Compound	Symmetry	Method	Linear specific heat coefficient γ [mJ/(mol K²)]
Ti3TaIr2	Cmmm	PBEsol+DMFT	8.070